Compound, Symmetry, Functional, Result, lab value
orthorhombic YRu2AlC, Cmcm, r2SCAN, ΔE_hull 36 meV/atom; cohesive energy Ec 6.08 eV per atom; DOS(EF) 0.82 per eV per atom; unrenormalised electronic heat capacity coefficient 9.70 mJ/(mol K²); ρ_calc 7.02 g/cm³, -
cubic USi3, Pm-3m, r2SCAN, vibrational entropy S_vib at T = 50 K 7.6 J/(mol K); vibrational entropy S_vib at T = 100 K 30.4 J/(mol K); vibrational entropy S_vib at T = 200 K 76.0 J/(mol K); vibrational entropy S_vib at T = 298 K 110.0 J/(mol K); vibrational entropy S_vib at T = 600 K 176.0 J/(mol K); vibrational entropy S_vib at T = 1000 K 226.0 J/(mol K), standard entropy = 25.4 cal/(mol K) (298 K)